r2SCAN+D3(BJ)+SOC predicts that Bi substituting for Ta (7-fold site) in Ta3B4 (Immm) (1 in 15) (remark: doubtful: it includes the strain energy of another functional's geometry) has a substitution energy E_sub of 8.3 eV.
PET-MAD-S 1.6 (machine-learned potential) gives the Cu_Pd defect in MgHfPd2 (P63/mmc, no. 194) (1 in every 16 substituted) a substitution energy E_sub of 1.0 eV.
vdW-DF2 predicts that the Sr_Ca defect in CaLaPd5P2 (P4/mmm, no. 123) (1 in every 4 substituted) (remark: doubtful: it includes the strain energy of another functional's geometry) has a substitution energy E_sub of 0.5 eV.
r2SCAN+rVV10 gives Ta substituting for Ca in Ca2Pd2Si (Fdd2) (1 in 12) (remark: doubtful: it includes the strain energy of another functional's geometry) a substitution energy E_sub of 3.4 eV.
HSE06 predicts that In substituting for Ga in Sc2ZnGa (P4/mmm) (1 in 8) has a substitution energy E_sub of 0.4 eV.
MACE-MPA-0 (machine-learned potential) gives the Cr_Al defect in Heusler TaCo2Al (1 in every 8 substituted) a substitution energy E_sub of 2.0 eV.
LDA gives the B_Ge defect in scheelite-type zirconium germanate (1 in every 8 substituted) (remark: doubtful: it includes the strain energy of another functional's geometry) a substitution energy E_sub of 1.7 eV.
PBEsol predicts that the Ti_Hf defect (6-fold site) in Hf2Ir (Fd-3m, no. 227) (1 in every 16 substituted) has a substitution energy E_sub of -0.1 eV.
PET-OMat-S (machine-learned potential) gives the I_S defect (site 2 of 3) in Sr2SiS4 (P21/m, no. 11) (1 in every 16 substituted) a substitution energy E_sub of 1.3 eV.
PBEsol gives the Co_Fe defect in Y2Mn3FeSi4 (P-4m2, no. 115) (1 in every 4 substituted) a substitution energy E_sub of -0.3 eV.
SevenNet-l3i5 (machine-learned potential) predicts that W substituting for Nb in NbCo4Ni (F-43m) (1 in 4) has a substitution energy E_sub of 0.7 eV.
HSE06 gives the O_F defect (site 2 of 2) in Sr2ZnTe2F2 (P-4m2, no. 115) (1 in every 8 substituted) (remark: doubtful: it includes the strain energy of another functional's geometry) a substitution energy E_sub of 2.7 eV.
HSE06 gives the Ge_Bi defect (8-fold site) in CuHf2Bi3 (P-4m2, no. 115) (1 in every 12 substituted) a substitution energy E_sub of 0.2 eV.
PBEsol predicts that the Ca_Zr defect (6-fold site) in Zr3AlC2 MAX phase (1 in every 18 substituted) has a substitution energy E_sub of 3.7 eV.
rev-vdW-DF2 gives W substituting for Mo (next to 2 Mo, 6 Si and 4 Ta) in TiMo2TaSi4 (Pmm2) (1 in 8) a substitution energy E_sub of 0.4 eV.
SG4 gives Hg substituting for Zn in Cd2ZnWO6 (P21/c) (1 in 4) (remark: doubtful: it includes the strain energy of another functional's geometry) a substitution energy E_sub of 3.0 eV.
r2SCAN gives the I_Te defect (site 1 of 2) in Y8GeP3Te4 (R-3m, no. 166) (1 in every 8 substituted) a substitution energy E_sub of 1.0 eV.
PET-OMat-S (machine-learned potential) gives Cd substituting for Ca in SrCaAg3 (Cmcm) (1 in 6) a substitution energy E_sub of 0.5 eV.
r2SCAN+D3(BJ) predicts that the P_O defect in gold oxychloride (AuOCl) (R-3, no. 148) (1 in every 12 substituted) (remark: doubtful: it includes the strain energy of another functional's geometry) has a substitution energy E_sub of 1.0 eV.
r2SCAN+SOC gives the Ga_Sn defect in MgAg2SnTe4 (I-4, no. 82) (1 in every 5 substituted) (remark: doubtful: it includes the strain energy of another functional's geometry) a substitution energy E_sub of -0.2 eV.
r2SCAN gives the Sn_Sb defect (site 2 of 2) in Ga2PSb (P3m1, no. 156) (1 in every 8 substituted) (remark: doubtful) a substitution energy E_sub of 0.6 eV.
MS-PBEl predicts that the S_Cl defect (site 2 of 2) in RbYIn2Cl6 (R3, no. 146) (1 in every 24 substituted) (remark: doubtful: it includes the strain energy of another functional's geometry) has a substitution energy E_sub of 2.0 eV.
MACE-MPA-0 (machine-learned potential) predicts that the Ba_Sr defect in SrIrRh2Ga4 (R-3m, no. 166) (1 in every 4 substituted) has a substitution energy E_sub of 0.2 eV.
r2SCAN predicts that the Tl_Sn defect (next to 2 Ge, 1 Si and 1 Sn) in Sn3Ge3Si2 (Pm, no. 6) (1 in every 12 substituted) has a substitution energy E_sub of 1.1 eV.
PET-OMat-S (machine-learned potential) predicts that the Mg_Zn defect in Cu2ZnSnSe3Te (Cm, no. 8) (1 in every 4 substituted) has a substitution energy E_sub of -0.9 eV.
r2SCAN+SOC gives the Cu_In defect in L12 Pt3In (1 in every 8 substituted) (remark: doubtful: it includes the strain energy of another functional's geometry) a substitution energy E_sub of 1.6 eV.
r2SCAN gives the Pt_Ni defect in NiRhF6 (R-3, no. 148) (1 in every 4 substituted) a substitution energy E_sub of 2.7 eV.
PBEsol gives the Pb_In defect in Pd7In (Fm-3m, no. 225) (1 in every 4 substituted) a substitution energy E_sub of 0.7 eV.
r2SCAN predicts that the Os_Ru defect in CeRuSi3 (I4mm, no. 107) (1 in every 5 substituted) has a substitution energy E_sub of 0.3 eV.
HSE06 predicts that Zr substituting for Al in B2 RuAl (Pm-3m) (1 in 16) has a substitution energy E_sub of -0.3 eV.
MS-B86bl predicts that Cl substituting for B in Ba2Pt6BGe (R-3m) (1 in 4) (remark: doubtful: it includes the strain energy of another functional's geometry) has a substitution energy E_sub of 3.2 eV.
PET-OMAD-S (machine-learned potential) predicts that the Zn_In defect in HfPdIn2 (P4/mmm, no. 123) (1 in every 16 substituted) has a substitution energy E_sub of 0.2 eV.